DFT results

According to r²SCAN's harmonic phonons, KNaS2 in P63/mmc has a fixed-lattice zero-point renormalisation (ZPR) of the bandgap using r2SCAN phonons of -232 meV and a band gap renormalization at 300 K (fixed lattice, r2SCAN phonons) of -376 meV.